Calculations on Fm-3m NaCl(100) on P4/nmm LaCuOS(001), fit 2 with r2SCAN+rVV10 with HSE06 band edges yield a VBO (NaCl − LaCuOS) of -3.52 eV and a CBO (NaCl − LaCuOS) of 0.311 eV.
Calculations on P63/mmc BN(0001) on Pm-3m Ca3SnO(110) with r2SCAN+rVV10 with HSE06 band edges yield a VBO (BN − Ca<sub>3</sub>SnO) of -5.37 eV and a CBO (BN − Ca<sub>3</sub>SnO) of -0.10 eV.
With HSE06, we obtain for the BeTe(110)/CdSiAs<sub>2</sub>(110) interface, fit 3 (remark: this method missed its lab check) a VBO (BeTe − CdSiAs<sub>2</sub>) of -0.07 eV and a CBO (BeTe − CdSiAs<sub>2</sub>) of 0.85 eV.
With r2SCAN+rVV10 with HSE06 band edges, we obtain for the ZnAl<sub>2</sub>S<sub>4</sub>(110)/InGaP<sub>2</sub>(100) [zincblende (110)] interface a VBO (ZnAl<sub>2</sub>S<sub>4</sub> − InGaP<sub>2</sub>) of -1.46 eV and a CBO (ZnAl<sub>2</sub>S<sub>4</sub> − InGaP<sub>2</sub>) of 0.172 eV.
With r2SCAN+rVV10 with HSE06 band edges, we obtain for the La<sub>2</sub>Si<sub>2</sub>O<sub>7</sub>(001)/LaAsTe(100) interface a VBO (La<sub>2</sub>Si<sub>2</sub>O<sub>7</sub> − LaAsTe) of -3.90 eV and a CBO (La<sub>2</sub>Si<sub>2</sub>O<sub>7</sub> − LaAsTe) of 2.59 eV.
Calculations on the MoO<sub>3</sub>(100)/MgAs<sub>4</sub>(100) interface with r2SCAN+rVV10 with HSE06 band edges yield a VBO (MoO<sub>3</sub> − MgAs<sub>4</sub>) of -2.19 eV and a CBO (MoO<sub>3</sub> − MgAs<sub>4</sub>) of -0.39 eV.
With r2SCAN+rVV10 with HSE06 band edges, we obtain for the tetragonal PbTiO<sub>3</sub>(100)/TiCoSb(110) interface a VBO (PbTiO<sub>3</sub> − TiCoSb) of -1.85 eV and a CBO (PbTiO<sub>3</sub> − TiCoSb) of -0.40 eV.
Calculations on the GeSb<sub>2</sub>Te<sub>4</sub>(0001)/CaCrO<sub>4</sub>(100) interface with r2SCAN+rVV10 with HSE06 band edges yield a VBO (GeSb<sub>2</sub>Te<sub>4</sub> − CaCrO<sub>4</sub>) of 3.37 eV.
With r2SCAN+rVV10 with HSE06 band edges, we obtain for the ScPtSb(110)/Si(110) interface a VBO (ScPtSb − Si) of 0.68 eV and a CBO (ScPtSb − Si) of 0.34 eV.
With r2SCAN+rVV10 with HSE06 band edges, we obtain for the Ba<sub>2</sub>PbO<sub>4</sub>(001)/KPrS<sub>2</sub>(10-14) interface (remark: 4f levels left out) a VBO (Ba<sub>2</sub>PbO<sub>4</sub> − KPrS<sub>2</sub>) of -1.33 eV and a CBO (Ba<sub>2</sub>PbO<sub>4</sub> − KPrS<sub>2</sub>) of -1.99 eV.
Calculations on the CuCl(110)/CuInS<sub>2</sub>(110) interface with r2SCAN+rVV10 with HSE06 band edges (remark: this method missed its lab check) yield a VBO (CuCl − CuInS<sub>2</sub>) of 0.01 eV and a CBO (CuCl − CuInS<sub>2</sub>) of 1.18 eV.
Calculations on Pm-3m CsBr(110) on P-3m1 Mg3Sb2(10-11) with r2SCAN+rVV10 with HSE06 band edges yield a VBO (CsBr − Mg<sub>3</sub>Sb<sub>2</sub>) of -3.15 eV and a CBO (CsBr − Mg<sub>3</sub>Sb<sub>2</sub>) of 1.90 eV.